Computed values

| crystal | symmetry | functional | remark | result |
|---|---|---|---|---|
| rhombohedral AuCu4 | R-3m | LDA | - | conventional cell volume (hexagonal axes) 185.1 Å³; number of formula units Z 3 |
| orthorhombic KHg2 | Imma | PBEsol | - | unit cell volume (Z = 4) 359.9 Å³ |
| tetragonal Fe2MnGeN | I4/mcm | PBEsol | not the ground state | volume of the unit cell (Z = 4) 200.7 Å³; volume per atom 10.03 Å³ |
| Pb3Mg3S2Se4 | P4mm | PET-OMat-S (machine-learned potential) | - | unit-cell volume (12 atoms) 302.2 Å³ |
| rhombohedral Rb2AuCl | R3m | PBEsol | - | unit cell volume (hexagonal axes, 12 atoms) 449.5 Å³; volume per atom 37.46 Å³ |
| HfTiV2N4 | R3m | MACE-MPA-0 (machine-learned potential) | - | unit cell volume (hexagonal axes) 232.7 Å³; number of formula units Z 3 |
| tetragonal TiNiGe2 | P4/nmm | MACE-MPA-0 (machine-learned potential) | - | volume of the conventional unit cell 119.0 Å³; number of atoms in the cell 8; volume per atom 14.88 Å³ |
| trigonal NbMo3S7Se | P3m1 | PBE+D3(BJ) | - | cell volume 214.3 Å³; number of formula units Z 1; volume per atom 17.86 Å³ |